Q: What does PBE+U give for CsK2VF7 (space group No. 127)?
A: The cell volume (Z = 2) is 400.6 Å³.